{"compound": "LiIrAl2 intermetallic", "space_group": "Fm-3m, #225", "method": "DFT-r2SCAN", "volume of the conventional unit cell [Å³]": 217.2, "number of formula units Z": 4}
{"compound": "La2PbGeO6", "space_group": "P4/mmm", "method": "DFT-PBEsol", "unit cell volume (Z = 1) [Å³]": 142.1}
{"compound": "ilmenite-type SnCaO3", "method": "DFT-r2SCAN", "unit-cell volume (hexagonal axes, 30 atoms) [Å³]": 401.1, "volume per atom [Å³]": 13.37}
{"compound": "Nb4Pd7Pt5 intermetallic", "space_group": "Cm, #8", "method": "PET-OMat-S (machine-learned potential)", "cell volume [Å³]": 504.6, "number of atoms in the cell": 32}
{"compound": "cobalt iridium chloride (CoIrCl6)", "space_group": "C2, #5", "method": "rev-vdW-DF2", "conventional cell volume (16 atoms) [Å³]": 335.8}
{"compound": "Ta5Nb2 intermetallic", "space_group": "I4/mmm, #139", "method": "DFT-r2SCAN", "unit cell volume [Å³]": 252.3, "number of atoms in the cell": 14}
{"compound": "MgGeAs2", "space_group": "I-42d, #122", "method": "DFT-PBE", "conventional cell volume (Z = 4) [Å³]": 408.7}
{"compound": "KLiTe", "space_group": "P4/nmm", "method": "DFT-HSE06", "cell volume V (6 atoms) [Å³]": 179.9}
{"compound": "calcium zirconium nitride (CaZr4N5)", "space_group": "I4/m, #87", "method": "PET-OMat-S (machine-learned potential)", "cell volume (Z = 2) [Å³]": 249.1, "volume per atom [Å³]": 12.46}
{"compound": "scandium indium aluminum antimonide (Sc2In2Al3Sb7)", "space_group": "Cm, #8", "method": "PET-OMat-S (machine-learned potential)", "remark": "doubtful: it relaxed to a cell whose proportions differ from the given one's by over 8%", "cell volume V [Å³]": 746.1, "number of formula units Z": 2}
{"compound": "MnCo2Sn3 intermetallic", "space_group": "Cmmm, #65", "method": "DFT-r2SCAN", "cell volume (12 atoms) [Å³]": 214.4, "volume per atom [Å³]": 17.87}
{"compound": "Pb2Bi intermetallic", "space_group": "P6/mmm, #191", "method": "DFT-PBE", "conventional cell volume [Å³]": 95.46, "number of formula units Z": 1, "volume per atom [Å³]": 31.82}
{"compound": "CoAl6 intermetallic", "space_group": "Cmcm, #63", "method": "OFR2", "unit cell volume (28 atoms) [Å³]": 409.4}
{"compound": "Ca3Cu3AsPSb", "space_group": "P-62c", "method": "PET-OMAD-S (machine-learned potential)", "cell volume [Å³]": 335.4, "number of atoms in the cell": 18, "volume per atom [Å³]": 18.64}
{"compound": "Ag6Cu intermetallic", "space_group": "R-3, #148", "method": "GFN1-xTB (tight binding)", "conventional cell volume (hexagonal axes, 21 atoms) [Å³]": 383.7}
{"compound": "palladium telluride (Pd4Te)", "space_group": "P-42_1c, #114", "method": "DFT (LDA)", "cell volume V (10 atoms) [Å³]": 162.1, "volume per atom [Å³]": 16.21}